Q: What does r2SCAN+rVV10 give for Co2 Ge1 Se12 Ta4 (space group C2/m, no. 12)?
A: The states at the Fermi level per eV per atom of its element (Co 3d) is 0.12, the states at the Fermi level per eV per atom of its element (Ge 4s) is 0.21, the states at the Fermi level per eV per atom of its element (Ge 4p) is 0.094, the states at the Fermi level per eV per atom of its element (Ta 5d) is 0.22 and the states at the Fermi level per eV per atom of its element (Se 4p) is 0.075.

Q: What does r2SCAN+rVV10 give for Ba2 Se5 Sn1 Te1 (space group Cmc2$_1$, no. 36)?
A: The states at the Fermi level per eV per atom of its element (Ba 5d) is 0.029, the states at the Fermi level per eV per atom of its element (Sn 5s) is 0.13, the states at the Fermi level per eV per atom of its element (Sn 5p) is 0.12, the states at the Fermi level per eV per atom of its element (Te 5s) is 0.008, the states at the Fermi level per eV per atom of its element (Te 5p) is 0.24 and the states at the Fermi level per eV per atom of its element (Se 4p) is 0.090.

Q: What does r2SCAN give for Al3 Rh1 Sc2 (space group P6$_3$/mmc, no. 194)?
A: The states at the Fermi level per eV per atom of its element (Sc 3d) is 0.52, the states at the Fermi level per eV per atom of its element (Rh 4d) is 0.24 and the states at the Fermi level per eV per atom of its element (Al 3p) is 0.12.

Q: What does r2SCAN give for Sr3Zn2In2Ge4 (space group P-3m1)?
A: The states at the Fermi level per eV per atom of its element (Sr 4d) is 0.082, the states at the Fermi level per eV per atom of its element (Zn 3d) is 0.001, the states at the Fermi level per eV per atom of its element (In 5s) is 0.020, the states at the Fermi level per eV per atom of its element (In 5p) is 0.012, the states at the Fermi level per eV per atom of its element (Ge 4s) is 0.004 and the states at the Fermi level per eV per atom of its element (Ge 4p) is 0.037.

Q: What does r2SCAN give for YB12 (space group Fm-3m)?
A: The states at the Fermi level per eV per atom of its element (Y 4d) is 0.22 and the states at the Fermi level per eV per atom of its element (B 2p) is 0.059.

Task: estimate the r2SCAN result for In1 Pt2 Rh1 (space group I4/mmm, no. 139).
Answer: states at the Fermi level per eV per atom of its element (Pt 5d) 0.52, states at the Fermi level per eV per atom of its element (Rh 4d) 1.36, states at the Fermi level per eV per atom of its element (In 5s) 0.086 and states at the Fermi level per eV per atom of its element (In 5p) 0.20

Task: estimate the r2SCAN result for As1 Mn1 Ru1 (space group P-62m, no. 189).
Answer: states at the Fermi level per eV per atom of its element (Mn 3d) 0.16, states at the Fermi level per eV per atom of its element (Ru 4d) 0.31, states at the Fermi level per eV per atom of its element (As 4s) 0.013 and states at the Fermi level per eV per atom of its element (As 4p) 0.077

Q: What does r2SCAN give for Fe4 Sc1 V1 (space group F-43m, no. 216)?
A: The states at the Fermi level per eV per atom of its element (Sc 3d) is 0.47, the states at the Fermi level per eV per atom of its element (V 3d) is 0.94 and the states at the Fermi level per eV per atom of its element (Fe 3d) is 0.54.

Task: estimate the r2SCAN result for Mo5 V4 (space group C2/m, no. 12).
Answer: states at the Fermi level per eV per atom of its element (V 3d) 0.66 and states at the Fermi level per eV per atom of its element (Mo 4d) 0.31

Q: What does r2SCAN give for Ag1 Ba5 Pt1 (space group P2$_1$/m, no. 11)?
A: The states at the Fermi level per eV per atom of its element (Ba 5d) is 0.98, the states at the Fermi level per eV per atom of its element (Pt 5d) is 0.049 and the states at the Fermi level per eV per atom of its element (Ag 4d) is 0.032.

Task: estimate the r2SCAN result for Cu1 Sn1 Ti1 (space group P6$_3$mc, no. 186).
Answer: states at the Fermi level per eV per atom of its element (Ti 3d) 0.96, states at the Fermi level per eV per atom of its element (Cu 3d) 0.075, states at the Fermi level per eV per atom of its element (Sn 5s) 0.004 and states at the Fermi level per eV per atom of its element (Sn 5p) 0.061

Task: estimate the r2SCAN result for Sc2Co5GeB2 (space group P4/mbm).
Answer: states at the Fermi level per eV per atom of its element (Sc 3d) 0.14, states at the Fermi level per eV per atom of its element (Co 3d) 0.34, states at the Fermi level per eV per atom of its element (Ge 4s) 0.016, states at the Fermi level per eV per atom of its element (Ge 4p) 0.12 and states at the Fermi level per eV per atom of its element (B 2p) 0.093

Q: What does r2SCAN give for Ca1 La1 Pd6 (space group P-6m2, no. 187)?
A: The states at the Fermi level per eV per atom of its element (Ca 3d) is 0.23, the states at the Fermi level per eV per atom of its element (La 5d) is 0.39, the states at the Fermi level per eV per atom of its element (La 4f) is 0.037 and the states at the Fermi level per eV per atom of its element (Pd 4d) is 0.14.

Q: What does r2SCAN give for Au2 In4 La3 (space group C2/m, no. 12)?
A: The states at the Fermi level per eV per atom of its element (La 5d) is 1.04, the states at the Fermi level per eV per atom of its element (La 4f) is 0.085, the states at the Fermi level per eV per atom of its element (Au 5d) is 0.075, the states at the Fermi level per eV per atom of its element (In 5s) is 0.030 and the states at the Fermi level per eV per atom of its element (In 5p) is 0.26.

Task: estimate the r2SCAN result for Co3 Cr1 Ti4 (space group P4/mmm, no. 123).
Answer: states at the Fermi level per eV per atom of its element (Ti 3d) 0.60, states at the Fermi level per eV per atom of its element (Cr 3d) 0.58 and states at the Fermi level per eV per atom of its element (Co 3d) 0.18

Q: What does r2SCAN give for Ge1 Ru2 Si1 Sr2 (space group P4mm, no. 99)?
A: The states at the Fermi level per eV per atom of its element (Sr 4d) is 0.17, the states at the Fermi level per eV per atom of its element (Ru 4d) is 0.29, the states at the Fermi level per eV per atom of its element (Ge 4s) is 0.009, the states at the Fermi level per eV per atom of its element (Ge 4p) is 0.23 and the states at the Fermi level per eV per atom of its element (Si 3p) is 0.21.

Q: What does r2SCAN+U give for Bi2 Mg1 Ni1 O6 (space group P2$_1$/c, no. 14)?
A: The states at the Fermi level per eV per atom of its element (Bi 6s) is 0.082, the states at the Fermi level per eV per atom of its element (Bi 6p) is 0.011, the states at the Fermi level per eV per atom of its element (Ni 3d) is 0.033 and the states at the Fermi level per eV per atom of its element (O 2p) is 0.089.

Task: estimate the r2SCAN result for Ni4 Sc3 Si4 (space group Immm, no. 71).
Answer: states at the Fermi level per eV per atom of its element (Sc 3d) 0.57, states at the Fermi level per eV per atom of its element (Ni 3d) 0.41 and states at the Fermi level per eV per atom of its element (Si 3p) 0.27

Task: estimate the r2SCAN result for Mg1 Zr2 (space group R-3m, no. 166).
Answer: states at the Fermi level per eV per atom of its element (Zr 4d) 0.58

Q: What does r2SCAN give for magnesium germanide (space group P-62m, no. 189)?
A: The states at the Fermi level per eV per atom of its element (Ge 4s) is 0.007 and the states at the Fermi level per eV per atom of its element (Ge 4p) is 0.23.

Q: What does r2SCAN give for Cu2 S3 Sc1 (space group C2/m, no. 12)?
A: The states at the Fermi level per eV per atom of its element (Cu 3d) is 0.63, the states at the Fermi level per eV per atom of its element (Sc 3d) is 0.18 and the states at the Fermi level per eV per atom of its element (S 3p) is 0.64.

Q: What does r2SCAN give for Bi1 Co1 Zr4 (space group P2$_1$/m, no. 11)?
A: The states at the Fermi level per eV per atom of its element (Zr 4d) is 0.91, the states at the Fermi level per eV per atom of its element (Co 3d) is 0.51, the states at the Fermi level per eV per atom of its element (Bi 6s) is 0.022 and the states at the Fermi level per eV per atom of its element (Bi 6p) is 0.12.

Q: What does r2SCAN give for C3 Sc2 V4 Zn3 (space group C2/c, no. 15)?
A: The states at the Fermi level per eV per atom of its element (Sc 3d) is 0.59, the states at the Fermi level per eV per atom of its element (V 3d) is 0.99, the states at the Fermi level per eV per atom of its element (Zn 3d) is 0.017 and the states at the Fermi level per eV per atom of its element (C 2p) is 0.092.

Task: estimate the r2SCAN result for Sc8Ni2In (space group C2/m).
Answer: states at the Fermi level per eV per atom of its element (Sc 3d) 0.78, states at the Fermi level per eV per atom of its element (Ni 3d) 0.23, states at the Fermi level per eV per atom of its element (In 5s) 0.023 and states at the Fermi level per eV per atom of its element (In 5p) 0.23